Computed values

amorphous 69.1In2O3-14.1SnO2-16.7ZnO (mol%) by r2SCAN+rVV10 (remark: a learned potential made the glass) => dielectric constant (electronic part) 4.50, static relative permittivity 16.2
a-Hf0.75Si0.25O1.556N0.296 by r2SCAN+rVV10 (remark: a learned potential made the glass) => dielectric constant (electronic part) 4.26, static relative permittivity 16.0
a-B40N29H31 (at.%, density 2.009 g/cm³) by r2SCAN+rVV10 (remark: a learned potential made the glass) => dielectric constant (electronic part) 4.00, static relative permittivity 5.95
amorphous Hf40Y23Al21Zr16 oxynitride with 7% N by r2SCAN+rVV10 (remark: a learned potential made the glass) => dielectric constant (electronic part) 4.27, static relative permittivity 19.6
a-Ge21As9Se70 by r2SCAN+rVV10 (remark: a learned potential made the glass) => dielectric constant (electronic part) 6.43, static relative permittivity 8.89
amorphous Zn79Sn21 oxide by r2SCAN+rVV10 (remark: a learned potential made the glass) => dielectric constant (electronic part) 4.27, static relative permittivity 14.0
a-Si93O7 (density 2.376 g/cm³) by r2SCAN+rVV10 (remark: a learned potential made the glass) => dielectric constant (electronic part) 19.1, static relative permittivity 21.4
a-Si0.88B0.06Ca0.06O0.456N0.969 by r2SCAN+rVV10 (remark: a learned potential made the glass) => dielectric constant (electronic part) 3.46, static relative permittivity 7.28
a-Hf0.67Mg0.33O1.364N0.204 by r2SCAN+rVV10 (remark: a learned potential made the glass) => dielectric constant (electronic part) 4.35, static relative permittivity 19.3
amorphous Hf74Al26 oxynitride with 34% N by r2SCAN+rVV10 (remark: a learned potential made the glass) => dielectric constant (electronic part) 5.03, static relative permittivity 22.0
a-Si0.65La0.35O0.482N0.895 by r2SCAN+rVV10 (remark: a learned potential made the glass) => dielectric constant (electronic part) 4.31, static relative permittivity 16.1
a-Ga17Sb15Te62Se6 by r2SCAN+rVV10 (remark: a learned potential made the glass) => dielectric constant (electronic part) 14.5, static relative permittivity 34.7